NbFe5 [F-43m] by DFT (r2SCAN) => net magnetic moment 11.57 μB/formula unit